Calculations on cobalt orthovanadate in Cmc2_1, No. 36 with r2SCAN+U shifted to the HSE06 gap yield a direct optical absorption onset E_onset at 1 μm⁻¹ of 3.41 eV, a calculated energy difference ΔE (absorption onset minus band gap) of 0.10 eV, a direct optical absorption onset E_onset at 10 μm⁻¹ of 3.57 eV, a direct optical absorption coefficient α at λ = 589 nm of 0.00 per μm and a η_max of an ideal 0.5 μm thick solar cell (direct transitions only) of 1.7 %. With r2SCAN+rVV10 shifted to the HSE06 gap, we obtain for C4H6CaN6O8P2 in P21/c a direct optical absorption onset E_onset at 1 μm⁻¹ of 6.62 eV, a calculated energy difference ΔE (absorption onset minus band gap) of 0.02 eV, a direct optical absorption onset E_onset at 10 μm⁻¹ of 6.69 eV, a direct optical absorption coefficient α at λ = 589 nm of 0.00 per μm and a η_max of an ideal 0.5 μm thick solar cell (direct transitions only) of 0.0 %. Calculations on LaB2O4Cl in P-1 with r2SCAN shifted to the HSE06 gap yield a direct optical absorption onset E_onset at 1 μm⁻¹ of 6.69 eV, a calculated energy difference ΔE (absorption onset minus band gap) of 0.03 eV, a direct optical absorption onset E_onset at 10 μm⁻¹ of 7.11 eV, a direct optical absorption coefficient α at λ = 589 nm of 0.00 per μm and a η_max of an ideal 0.5 μm thick solar cell (direct transitions only) of 0.0 %. With r2SCAN+rVV10 shifted to the HSE06 gap, we obtain for C22H18Ag4N4O8 in P-1, No. 2 a direct optical absorption onset E_onset at 1 μm⁻¹ of 3.11 eV, a calculated energy difference ΔE (absorption onset minus band gap) of 0.04 eV, a direct optical absorption onset E_onset at 10 μm⁻¹ of 3.95 eV, a direct optical absorption coefficient α at λ = 589 nm of 0.00 per μm and a η_max of an ideal 0.5 μm thick solar cell (direct transitions only) of 3.2 %.